## orthorhombic LaNi (Cmcm)
vdW-DF-cx results
cell volume V (Z = 4): 174.3 Å³

## tetragonal NaAlSi (P4/nmm)
PBE+D3(BJ) results
cell volume V (6 atoms): 119.8 Å³

## NiAg2Sn3 (P3m1)
optPBE-vdW results
cell volume V (Z = 1): 133.4 Å³
volume per atom: 22.23 Å³

## AgNbO3 (Pbcm)
HSE results
cell volume V: 490.4 Å³
number of atoms in the cell: 40

## GdCuO2 (P63/mmc)
r²SCAN results
cell volume V: 128.0 Å³
number of atoms in the cell: 8

## monoclinic In$_7$HfV$_7$O$_{28}$(CO$_4$) (Cm)
GGA-PBEsol results
cell volume V (96 atoms): 1261 Å³

## trigonal Ti$_4$NbSe$_8$ (P$\bar{3}$m1)
r²SCAN results
cell volume V (13 atoms): 280.3 Å³

## orthorhombic HfTi$_2$TaO$_8$ (Imm2)
r²SCAN results
cell volume V (Z = 2): 273.4 Å³
volume per atom: 11.39 Å³

## monoclinic BaTiO$_3$ (P2$_1$/m)
rigid-ion Morse (force field) results
cell volume V: 200.4 Å³
number of formula units Z: 2

## Hf3Al2B4 (R32)
PET-OMAD-S (machine-learned potential) results
cell volume V (hexagonal axes): 330.3 Å³
number of atoms in the cell: 27

## orthorhombic RbYbInTe$_3$ (Cmcm)
r²SCAN+rVV10 results
cell volume V: 872.9 Å³
number of formula units Z: 4

## triclinic C$_4$H$_6$S$_4$ (P$\bar{1}$)
r²SCAN+rVV10 results
cell volume V: 178.8 Å³
number of atoms in the cell: 14
volume per atom: 12.77 Å³

## Ag3Zn4In (Pmma)
r²SCAN results
cell volume V: 263.0 Å³
number of atoms in the cell: 16

## Ge7C (Pmm2)
MS0 results
remark: doubtful: the cell isn't fully relaxed
cell volume V: 156.4 Å³
number of formula units Z: 1

## GaSCl (Amm2)
r²SCAN+D3(BJ) results
cell volume V (Z = 2): 154.8 Å³

## ZnMo2O4 (P-1)
r²SCAN+U results
cell volume V: 178.8 Å³
number of atoms in the cell: 14

## InWO3 (Pm-3m)
GGA-PBEsol results
cell volume V: 62.15 Å³
number of formula units Z: 1
volume per atom: 12.43 Å³

## tetragonal Sc$_4$Sb$_2$PSe (P4/mmm)
PET-OMAD-S (machine-learned potential) results
cell volume V (Z = 1): 174.4 Å³
volume per atom: 21.79 Å³

## trigonal VZr$_4$S$_6$Se$_4$ (P3m1)
rVV10 results
cell volume V (Z = 1): 349.0 Å³
volume per atom: 23.27 Å³

## cubic Mg$_3$Sr (Fm$\bar{3}$m)
PET-OMAD-S (machine-learned potential) results
cell volume V (16 atoms): 439.4 Å³

## rhombohedral SrZrN$_2$ (R$\bar{3}$m)
r²SCAN results
cell volume V (hexagonal axes): 174.9 Å³
number of atoms in the cell: 12

## orthorhombic Mn$_3$Pd$_5$ (Cmmm)
r²SCAN results
cell volume V (Z = 2): 237.3 Å³

## monoclinic Ru$_2$Te$_2$SeS (P2$_1$)
optB86b-vdW results
cell volume V: 231.1 Å³
number of formula units Z: 2

## orthorhombic RuFeO$_3$ (Amm2)
mBEEF results
remark: not the ground state; doubtful
cell volume V (10 atoms): 121.5 Å³

## trigonal CaZn$_2$As$_2$ (P$\bar{3}$m1)
r²SCAN+rVV10 results
cell volume V (Z = 1): 102.7 Å³

## rhombohedral TaNbCN (R$\bar{3}$m)
GGA-PBEsol results
cell volume V (hexagonal axes): 260.0 Å³
number of formula units Z: 6

## orthorhombic TaGe (Pnma)
r²SCAN results
cell volume V (8 atoms): 132.6 Å³

## KNbO3 (P4mm)
r²SCAN results
cell volume V: 64.91 Å³
number of atoms in the cell: 5

## orthorhombic RbTiO(PO$_4$) (Pna2$_1$)
rev-vdW-DF2 results
cell volume V: 899.2 Å³
number of atoms in the cell: 64
volume per atom: 14.05 Å³

## orthorhombic LiCaFe$_4$P$_4$ (Cmmm)
r²SCAN results
cell volume V (Z = 2): 275.2 Å³

## orthorhombic ordered Ta$_{0.5}$Nb$_{0.5}$N (Imm2)
PET-MAD-S 1.6 (machine-learned potential) results
cell volume V (8 atoms): 86.52 Å³
volume per atom: 10.81 Å³

## Mg2AsCl (P4/mmm)
r²SCAN results
cell volume V: 80.56 Å³
number of formula units Z: 1